Task: estimate the DFT-r2SCAN result for HfRu4Zn2Ge [P4/mmm].
Answer: nearest neighbours (Ru–Ge) 2.58 Å, nearest neighbours (Ru–Zn) 2.58 Å and nearest neighbours (Hf–Ru) 2.71 Å

Task: estimate the DFT-r2SCAN result for Ti5CuZn2 [I4/mmm, tetragonal].
Answer: nearest neighbours (Ti–Cu) 2.78 Å and nearest neighbours (Ti–Zn) 2.78 Å